Q: What does r2SCAN+rVV10 give for RbAgZrSeS₂ (P2₁/m) (temperature: 300 K)?
A: The frequency below which heat is carried in 100 nm grains (50%) is 37 cm-1 and the frequency below which heat is carried in 100 nm grains (90%) is 182 cm-1.

Q: What does r2SCAN+U give for Li₂CrVO₄ (C2/m) (temperature: 600 K)?
A: The frequency below which heat is carried in 100 nm grains (50%) is 151 cm-1 and the frequency below which heat is carried in 100 nm grains (90%) is 461 cm-1.

Q: What does r2SCAN+U give for Ca₂FeSbO₆ (P2₁/c) (temperature: 300 K)?
A: The frequency below which heat is carried in 100 nm grains (50%) is 96 cm-1 and the frequency below which heat is carried in 100 nm grains (90%) is 245 cm-1.

Q: What does r2SCAN give for Pr₃WO₆Cl₃ (P6₃/m) (temperature: 600 K)?
A: The frequency below which heat is carried in 100 nm grains (50%) is 59 cm-1 and the frequency below which heat is carried in 100 nm grains (90%) is 372 cm-1.

Task: estimate the r2SCAN result for double perovskite Ca₂InNbO₆ (temperature: 600 K).
Answer: frequency below which heat is carried in 100 nm grains (50%) 79 cm-1 and frequency below which heat is carried in 100 nm grains (90%) 278 cm-1

Task: estimate the r2SCAN result for AlB₁₂C₂ (Cm) (temperature: 600 K).
Answer: frequency below which heat is carried in 100 nm grains (50%) 224 cm-1 and frequency below which heat is carried in 100 nm grains (90%) 514 cm-1

Task: estimate the r2SCAN+rVV10 result for Cu₃(SeO₃)₂Br₂ (C2/m) (temperature: 300 K).
Answer: frequency below which heat is carried in 100 nm grains (50%) 45 cm-1 and frequency below which heat is carried in 100 nm grains (90%) 175 cm-1

Q: What does r2SCAN give for BaEu₂PdO₅ (P4/mbm) (temperature: 300 K)?
A: The frequency below which heat is carried in 100 nm grains (50%) is 73 cm-1 and the frequency below which heat is carried in 100 nm grains (90%) is 269 cm-1.

Q: What does r2SCAN give for IrBiP (P2₁/c) (temperature: 300 K)?
A: The frequency below which heat is carried in 100 nm grains (50%) is 74 cm-1 and the frequency below which heat is carried in 100 nm grains (90%) is 126 cm-1.

Q: What does r2SCAN give for antifluorite dicalcium silicide (temperature: 300 K)?
A: The frequency below which heat is carried in 100 nm grains (50%) is 106 cm-1 and the frequency below which heat is carried in 100 nm grains (90%) is 179 cm-1.

Q: What does r2SCAN+U give for Zn₂Mn(PO₄)₂ (P2₁/c) (temperature: 600 K)?
A: The frequency below which heat is carried in 100 nm grains (50%) is 53 cm-1 and the frequency below which heat is carried in 100 nm grains (90%) is 236 cm-1.

Q: What does r2SCAN give for Ca2Ge7O16 (P-4b2) (at 300 K)?
A: The frequency below which heat is carried in 100 nm grains (50%) is 88 cm-1 and the frequency below which heat is carried in 100 nm grains (90%) is 281 cm-1.